Calculated properties

According to r2SCAN+rVV10, La₂NiAs (Cmcm) has a DOS at the Fermi level of 0.61 per eV per atom. At the r2SCAN+rVV10 level, amorphous Hf₀.₅₉Al₀.₄₁O₁.₂₁₈N₀.₃₈₅ (remark: a learned potential made the glass) shows a density (d) of 7.582 g/cm^3, a Young's modulus of elasticity of 161.096 GPa, a mean number of nearest neighbours around a cation of 5.432, a mean bond length of 2.026 Å and an energy of formation of -3.007 eV atom⁻¹. According to r2SCAN+rVV10 with HSE06 band edges, Al on Sn's site in Sn2TeS3 (C2/m) (site 4i at 0.25 0 0.5, in the growth that favours it most) has a formation energy E_f of the defect with charge +1 for a Fermi level at the top of the valence band of 1.53 eV, a formation energy E_f of the defect with charge 0 for a Fermi level at the top of the valence band of 1.13 eV and a formation energy E_f of the defect with charge -1 for a Fermi level at the top of the valence band of 1.53 eV. At the DFT (r2SCAN) level, Mg₂Pd₃As₂ (C2/m) shows a magnitude of the As quadrupole coupling constant of 39.6 MHz and an As NQR frequency ν_NQR (highest line) of 22.8 MHz. At the r2SCAN+rVV10 level, CsTl3Te2 (Immm) shows an EFG tensor eigenvalue Vzz for Cs of -3.12 ×10²¹ V/m², an asymmetry parameter of the electric field gradient at Cs of 0.90, a magnitude of the Cs quadrupole coupling constant of 0.259 MHz and a Cs NQR frequency ν_NQR (highest line) of 0.051 MHz. According to DFT (r2SCAN), the LiZnPO₄·H₂O(110) surface (Pna2₁) (top layer half a layer of Li₂H₄, then O, from the bulk band edges) has a valence band maximum below the vacuum level of 7.1 eV. According to revPBE, scheelite-type BaMoO4 (I41/a) has an orientation-averaged shear modulus G of 20.0 GPa, an E_iso of 52.7 GPa, an orientation-averaged Poisson's ratio of 0.316, an elastic stiffness constant C11 of 77.5 GPa, an elastic stiffness constant C12 of 37.7 GPa and an elastic stiffness constant C13 of 33.4 GPa. According to r2SCAN+U, RbNa2PuF6 (R3) has a Na–F nearest-neighbor distance of 2.23 Å, a Pu–F nearest-neighbor distance of 2.30 Å and a Rb–F nearest-neighbor distance of 2.73 Å. At the hybrid DFT (HSE06) level, Sn₂SiSe₄ (Cm) shows a calculated band gap of 0.8 eV. According to DFT (r2SCAN), CrV2Te4 (Cm) has a compression modulus of 56 GPa. According to DFT (r2SCAN), CaPdAs (Pnma) has an energy above hull (E_hull) of 0.0 meV per atom, a cohesive energy Ec of 4.07 eV atom⁻¹ and a theoretical density of 5.70 g/cm^3. At the DFT (r2SCAN) level, an a-SiO₂/mostly crystalline HfO₂ interface with a 50/50 Al/P mixed-oxide layer (remark: a learned potential made the glass) shows a Vth shift of -0.025 V, a change in thickness on adding the layer of 2.970 Å and an energy per cation relative to the crystalline oxide of -0.285 eV. According to DFT (r2SCAN), Ba₂SrZn₃ (P4/mmm) has an abs. cross section per particle volume (small sphere in water, 400–700 nm) of 39 μm²/μm³ and an abs. cross section per particle volume (small sphere in water, 700–1350 nm) of 7.2 μm²/μm³. At the rev-vdW-DF2 level, a neutral Sn vacancy (site 1 of 3) in LaTa6Sn6 (P6/mmm) (26-atom cell) shows an electronic density of states near the Fermi level (within about 0.4 eV) of 0.568 states/eV per atom. At the r2SCAN+rVV10 level, AgIn₂AsSe₂ (I4̄m2) (remark: may be too low, without LO-TO splitting) shows a largest phonon frequency in the Brillouin zone of 236 cm^-1. At the DFT (r2SCAN) level, PdSe₂ (Pnnm) shows an average Pd Bader charge of 0.21 e and an average Se Bader charge of -0.11 e. According to DFT (r2SCAN), ordered HfPtCuIn₀.₅Al₀.₅ (P4̄m2) has a N(EF) with SOC of 0.35 per eV per atom. At the MEAM (force field) level, FePt₅ (C2/m) (-2% equibiaxial strain in (100)) shows a ΔE vs. the undeformed cell of 10.04 meV per atom and a mean in-plane stress (negative in compression) of -5.830 GPa. At the DFT (PBEsol) level, CsRbCaH4 (I4mm) shows an elastic stiffness constant C13 of 7.77 GPa, an elastic stiffness constant C33 of 33.79 GPa, an elastic stiffness constant C44 of 8.89 GPa, a polycrystalline Poisson's ratio ν (Hill average) of 0.224, a polycrystalline P-wave velocity of 3.440 km s⁻¹ and a transverse acoustic velocity vT in polycrystalline form of 2.052 km s⁻¹. At the r2SCAN + spin-orbit coupling level, negative charge carriers (e⁻) in K₂CuCl₃ (Pnma) shows a thermopower at 600 K for a doping level of 1e+18 cm⁻³ of -483 μV/K, a thermopower at 600 K for a doping level of 1e+19 cm⁻³ of -288 μV/K and a thermopower at 600 K for a doping level of 1e+20 cm⁻³ of -120 μV/K. According to r2SCAN+rVV10, the Sc₅AsTe₅(010) surface (C2/m) (top layer Sc₅AsTe₅, then Sc₅AsTe₅) has an isotropic surface stress f (tensile positive) of 1.2 N/m. At the PBEsol with the coupling to phonons level, Ti₂CH (R3̄m) shows a γ of 7.94 mJ/(mol K²). At the hybrid DFT (HSE06) level, LaAuAs (P63/mmc) shows an elastic stiffness constant C33 of 113.2 GPa, an elastic stiffness constant C44 of 47.69 GPa, a polycrystalline Poisson's ratio ν (Hill average) of 0.279, a polycrystalline P-wave velocity of 4.001 km s⁻¹, a transverse acoustic velocity vT in polycrystalline form of 2.216 km s⁻¹ and a Debye temperature from elastic constants of 255.6 K. According to EAM (force field), Ti4FeAu3 (P4/mmm) (+0.75% biaxial strain in the (110) plane) has a ΔE vs. the undeformed cell of 0.552 meV per atom and a mean in-plane stress (negative in compression) of 0.618 GPa.